Simulation summary

crystal, space group, theory, remark, result
Pd1 Ru1, P4/mmm, SevenNet-0 (machine-learned potential), doubtful: it relaxed to a cell whose proportions differ from the given one's by over 8%, volume of the conventional unit cell 29.32 Å³; number of atoms in the cell 2; volume per atom 14.66 Å³
Ca2MgRhO6, R-3, DFT (PBEsol), -, volume of the conventional unit cell (hexagonal axes) 339.4 Å³; number of formula units Z 3
Ge1 Mo2 O7, Cmmm, r²SCAN+rVV10, -, volume of the conventional unit cell (Z = 2) 248.0 Å³; volume per atom 12.40 Å³
Zr4Mo3Re2Tc3, P-6m2, DFT (r2SCAN), -, volume of the conventional unit cell 211.1 Å³; number of formula units Z 1; volume per atom 17.59 Å³
Ac3 Bi4 Ni3, I-43d, DFT (r2SCAN), -, volume of the conventional unit cell 1064 Å³; number of atoms in the cell 40
URu2Pt, P4/mmm, DFT (r2SCAN), -, volume of the conventional unit cell (Z = 1) 64.28 Å³; volume per atom 16.07 Å³
Al4 Au1 Cu1, Cccm, EAM (force field), -, volume of the conventional unit cell 414.2 Å³; number of formula units Z 4
In4 N12 Sc7 Y1, I4mm, MACE-MPA-0+D3(BJ) (machine-learned potential), -, volume of the conventional unit cell (48 atoms) 576.3 Å³